Crystal	Space group	Theory	Result
Co2Nb2O7	C2/m	r²SCAN+U	electric field gradient Vzz at Co 5.58 ×10²¹ V/m²; EFG asymmetry parameter η at the Co site 0.13; size of the Co NMR quadrupolar coupling CQ 56.6 MHz; highest NQR transition frequency for Co 12.1 MHz; electric field gradient Vzz at Nb 3.76 ×10²¹ V/m²; EFG asymmetry parameter η at the Nb site 0.50
RhRu5Ta4	C2/m, No. 12	DFT-r2SCAN	electric field gradient Vzz at Rh -8.99 ×10²¹ V/m²; EFG asymmetry parameter η at the Rh site 0.40
Ba3Bi2ScO9	P-3m1	DFT-r2SCAN	electric field gradient Vzz at Bi -3.63 ×10²¹ V/m²; EFG asymmetry parameter η at the Bi site 0.00; size of the Bi NMR quadrupolar coupling CQ 37.1 MHz; highest NQR transition frequency for Bi 6.18 MHz; electric field gradient Vzz at Sc -0.54 ×10²¹ V/m²; EFG asymmetry parameter η at the Sc site 0.00
MnHgTlCl5	C2/c, No. 15	r²SCAN+U+rVV10	electric field gradient Vzz at Tl 8.43 ×10²¹ V/m²; EFG asymmetry parameter η at the Tl site 0.53; electric field gradient Vzz at Mn 1.52 ×10²¹ V/m²; EFG asymmetry parameter η at the Mn site 0.95; size of the Mn NMR quadrupolar coupling CQ 12.2 MHz; highest NQR transition frequency for Mn 3.24 MHz
C10H32CuN2O14P4	P-1, No. 2	r²SCAN+rVV10	electric field gradient Vzz at N 2.81 ×10²¹ V/m²; EFG asymmetry parameter η at the N site 0.10; size of the N NMR quadrupolar coupling CQ 1.39 MHz; highest NQR transition frequency for N 1.08 MHz; electric field gradient Vzz at Cu -14.8 ×10²¹ V/m²; EFG asymmetry parameter η at the Cu site 0.05
PdCaSrO3	C2/m, No. 12	DFT-r2SCAN	electric field gradient Vzz at Sr 0.63 ×10²¹ V/m²; EFG asymmetry parameter η at the Sr site 0.22; size of the Sr NMR quadrupolar coupling CQ 4.63 MHz; highest NQR transition frequency for Sr 0.769 MHz; electric field gradient Vzz at Ca -2.38 ×10²¹ V/m²; EFG asymmetry parameter η at the Ca site 0.14
C9H16O	P3_1, No. 144	r²SCAN+rVV10	electric field gradient Vzz at O -16.0 ×10²¹ V/m²; EFG asymmetry parameter η at the O site 0.90; size of the O NMR quadrupolar coupling CQ 9.91 MHz; highest NQR transition frequency for O 2.67 MHz
ZrCs2Br5Cl	I4mm, No. 107	r²SCAN+rVV10	electric field gradient Vzz at Cs 1.05 ×10²¹ V/m²; EFG asymmetry parameter η at the Cs site 0.14; size of the Cs NMR quadrupolar coupling CQ 0.087 MHz; highest NQR transition frequency for Cs 0.019 MHz; electric field gradient Vzz at Zr -1.97 ×10²¹ V/m²; EFG asymmetry parameter η at the Zr site 0.00
AuIrTi	C2/m, No. 12	DFT-r2SCAN	electric field gradient Vzz at Ti -1.59 ×10²¹ V/m²; EFG asymmetry parameter η at the Ti site 0.40; size of the Ti NMR quadrupolar coupling CQ 9.52 MHz; highest NQR transition frequency for Ti 2.01 MHz
In5Sc4Ca	P4/mmm, No. 123	DFT-r2SCAN	electric field gradient Vzz at Ca -0.55 ×10²¹ V/m²; EFG asymmetry parameter η at the Ca site 0.00; size of the Ca NMR quadrupolar coupling CQ 0.539 MHz; highest NQR transition frequency for Ca 0.115 MHz
In5PdLa3	P-62m, No. 189	DFT-r2SCAN	electric field gradient Vzz at La -6.40 ×10²¹ V/m²; EFG asymmetry parameter η at the La site 0.13; size of the La NMR quadrupolar coupling CQ 31.9 MHz; highest NQR transition frequency for La 6.82 MHz; electric field gradient Vzz at Pd -0.38 ×10²¹ V/m²; EFG asymmetry parameter η at the Pd site 0.00
CrTiC	P-62m, No. 189	DFT-r2SCAN	electric field gradient Vzz at Ti -1.03 ×10²¹ V/m²; EFG asymmetry parameter η at the Ti site 0.75; size of the Ti NMR quadrupolar coupling CQ 6.12 MHz; highest NQR transition frequency for Ti 1.23 MHz; electric field gradient Vzz at Cr 2.83 ×10²¹ V/m²; EFG asymmetry parameter η at the Cr site 0.03
C16H11FeNO5S2	P-1, No. 2	r²SCAN+rVV10	electric field gradient Vzz at N -9.39 ×10²¹ V/m²; EFG asymmetry parameter η at the N site 0.21; size of the N NMR quadrupolar coupling CQ 4.64 MHz; highest NQR transition frequency for N 3.72 MHz; electric field gradient Vzz at Fe 6.35 ×10²¹ V/m²; EFG asymmetry parameter η at the Fe site 0.62
PuTlNaF6	P-31c, No. 163	r²SCAN+U	electric field gradient Vzz at Na 0.34 ×10²¹ V/m²; EFG asymmetry parameter η at the Na site 0.75; size of the Na NMR quadrupolar coupling CQ 0.853 MHz; highest NQR transition frequency for Na 0.465 MHz; electric field gradient Vzz at Tl 1.43 ×10²¹ V/m²; EFG asymmetry parameter η at the Tl site 0.62
Cu2IBr	I-42d	r²SCAN+rVV10	electric field gradient Vzz at Cu -0.181 ×10²¹ V/m²; EFG asymmetry parameter η at the Cu site 0.83; size of the Cu NMR quadrupolar coupling CQ 0.961 MHz; highest NQR transition frequency for Cu 0.533 MHz; electric field gradient Vzz at I -2.25 ×10²¹ V/m²; EFG asymmetry parameter η at the I site 0.00
GaCaBa	I4mm, No. 107	DFT-r2SCAN	electric field gradient Vzz at Ca 1.69 ×10²¹ V/m²; size of the Ca NMR quadrupolar coupling CQ 1.67 MHz; highest NQR transition frequency for Ca 0.358 MHz
InAu5Pd2Ca2	P4/mbm, No. 127	DFT-r2SCAN	electric field gradient Vzz at Ca -2.30 ×10²¹ V/m²; EFG asymmetry parameter η at the Ca site 0.71; size of the Ca NMR quadrupolar coupling CQ 2.27 MHz; highest NQR transition frequency for Ca 0.460 MHz; electric field gradient Vzz at Pd -7.59 ×10²¹ V/m²; EFG asymmetry parameter η at the Pd site 0.64
Fe2Co4AlSi	R-3m	DFT-r2SCAN	electric field gradient Vzz at Si -0.39 ×10²¹ V/m²; EFG asymmetry parameter η at the Si site 0.00
RbNpO5C	Pmn2_1, No. 31	r²SCAN+U	electric field gradient Vzz at Rb -2.59 ×10²¹ V/m²; EFG asymmetry parameter η at the Rb site 0.67; size of the Rb NMR quadrupolar coupling CQ 8.36 MHz; highest NQR transition frequency for Rb 4.48 MHz; electric field gradient Vzz at C 2.74 ×10²¹ V/m²; EFG asymmetry parameter η at the C site 0.01
TiCrMnO6	P4_2nm, No. 102	r²SCAN+U	electric field gradient Vzz at Mn 1.14 ×10²¹ V/m²; EFG asymmetry parameter η at the Mn site 0.06; size of the Mn NMR quadrupolar coupling CQ 9.06 MHz; highest NQR transition frequency for Mn 2.72 MHz; electric field gradient Vzz at Cr -8.71 ×10²¹ V/m²; EFG asymmetry parameter η at the Cr site 0.22
SrNi4Ga6	P-6m2	DFT-r2SCAN	electric field gradient Vzz at Sr -3.44 ×10²¹ V/m²; EFG asymmetry parameter η at the Sr site 0.00; size of the Sr NMR quadrupolar coupling CQ 25.4 MHz; highest NQR transition frequency for Sr 4.23 MHz
C17H14FIO2S	P-1, No. 2	r²SCAN+rVV10	electric field gradient Vzz at S -19.3 ×10²¹ V/m²; EFG asymmetry parameter η at the S site 0.26; size of the S NMR quadrupolar coupling CQ 32.4 MHz; highest NQR transition frequency for S 16.4 MHz; electric field gradient Vzz at I 108 ×10²¹ V/m²; EFG asymmetry parameter η at the I site 0.03
CoTi4(PO4)6	R-3	r²SCAN+U	electric field gradient Vzz at Co -7.63 ×10²¹ V/m²; EFG asymmetry parameter η at the Co site 0.88; size of the Co NMR quadrupolar coupling CQ 77.5 MHz; highest NQR transition frequency for Co 15.2 MHz; electric field gradient Vzz at P -1.73 ×10²¹ V/m²; EFG asymmetry parameter η at the P site 0.66
BiNaFr2	P6_3/mmc, No. 194	r²SCAN+rVV10	electric field gradient Vzz at Bi -2.76 ×10²¹ V/m²; EFG asymmetry parameter η at the Bi site 0.00; size of the Bi NMR quadrupolar coupling CQ 28.2 MHz; highest NQR transition frequency for Bi 4.70 MHz
TlSe-type InKS2	I4/mcm, No. 140	DFT-r2SCAN	electric field gradient Vzz at K 1.90 ×10²¹ V/m²; EFG asymmetry parameter η at the K site 0.00; size of the K NMR quadrupolar coupling CQ 2.76 MHz; highest NQR transition frequency for K 1.38 MHz; electric field gradient Vzz at In -6.45 ×10²¹ V/m²; EFG asymmetry parameter η at the In site 0.00
Ba3CaSb2O9	C2/c	DFT-r2SCAN	electric field gradient Vzz at Ca 0.71 ×10²¹ V/m²; EFG asymmetry parameter η at the Ca site 0.45; size of the Ca NMR quadrupolar coupling CQ 0.703 MHz; highest NQR transition frequency for Ca 0.147 MHz; electric field gradient Vzz at Sb 2.93 ×10²¹ V/m²; EFG asymmetry parameter η at the Sb site 0.65
AlAu3Y4	Pmm2, No. 25	DFT-r2SCAN	electric field gradient Vzz at Al 2.08 ×10²¹ V/m²; EFG asymmetry parameter η at the Al site 0.12; size of the Al NMR quadrupolar coupling CQ 7.37 MHz; highest NQR transition frequency for Al 2.20 MHz
2Ha-tantalum(IV) selenide	-	r²SCAN+rVV10	electric field gradient Vzz at Ta -18.3 ×10²¹ V/m²; EFG asymmetry parameter η at the Ta site 0.05; size of the Ta NMR quadrupolar coupling CQ 1403 MHz; highest NQR transition frequency for Ta 301 MHz; electric field gradient Vzz at Se -6.28 ×10²¹ V/m²; EFG asymmetry parameter η at the Se site 0.03
Cu2ZnGeSe2S2	Fmm2	DFT-r2SCAN	electric field gradient Vzz at Cu 2.40 ×10²¹ V/m²; EFG asymmetry parameter η at the Cu site 0.26; size of the Cu NMR quadrupolar coupling CQ 12.8 MHz; highest NQR transition frequency for Cu 6.45 MHz; electric field gradient Vzz at Zn 1.84 ×10²¹ V/m²; EFG asymmetry parameter η at the Zn site 0.45
La10Ge3P3	P-62m	DFT-r2SCAN	electric field gradient Vzz at Ge 4.74 ×10²¹ V/m²; EFG asymmetry parameter η at the Ge site 0.11; size of the Ge NMR quadrupolar coupling CQ 22.4 MHz; highest NQR transition frequency for Ge 3.74 MHz; electric field gradient Vzz at P 2.28 ×10²¹ V/m²; EFG asymmetry parameter η at the P site 0.72
Zn2Mg2RbP3	R-3m, No. 166	DFT-r2SCAN	electric field gradient Vzz at Rb -6.90 ×10²¹ V/m²; EFG asymmetry parameter η at the Rb site 0.00; size of the Rb NMR quadrupolar coupling CQ 22.3 MHz; highest NQR transition frequency for Rb 11.1 MHz; electric field gradient Vzz at Mg 2.11 ×10²¹ V/m²; EFG asymmetry parameter η at the Mg site 0.00
C12H18FeO6Sn	P-1, No. 2	r²SCAN+rVV10	electric field gradient Vzz at Fe 14.8 ×10²¹ V/m²; EFG asymmetry parameter η at the Fe site 0.16; electric field gradient Vzz at Sn -30.4 ×10²¹ V/m²; EFG asymmetry parameter η at the Sn site 0.63